Within r²SCAN, Ru2MgAs2 [I4/mmm] is found to have a wavelength of the dip in R(λ) of 700 nm and a reflectance R(λ_dip) of 38 %.
Within r²SCAN, FeTi6Sb2 [P-62m] is found to have a wavelength of the dip in R(λ) of 510 nm and a reflectance R(λ_dip) of 47 %.
CaScPt2Zn2 [P-3m1] was studied in r²SCAN, where its wavelength of the dip in R(λ) equals 490 nm and its reflectance R(λ_dip) equals 44 %.
Within r²SCAN, ordered Hf0.5Zr2.5Al [Pbam] is found to have a wavelength of the dip in R(λ) of 630 nm and a reflectance R(λ_dip) of 53 %.
In4Au3Ca2Si2 [Cmmm] was studied in r²SCAN, where its wavelength of the dip in R(λ) equals 560 nm and its reflectance R(λ_dip) equals 54 %.
CrMo3V2 [Cmmm] was studied in r²SCAN, where its wavelength of the dip in R(λ) equals 420 nm and its reflectance R(λ_dip) equals 57 %.
PtRhSrGe2 [I-4m2] was studied in r²SCAN, where its wavelength of the dip in R(λ) equals 460 nm and its reflectance R(λ_dip) equals 40 %.
Al6ZnNi5 [Cmmm] was studied in r²SCAN, where its wavelength of the dip in R(λ) equals 740 nm and its reflectance R(λ_dip) equals 39 %.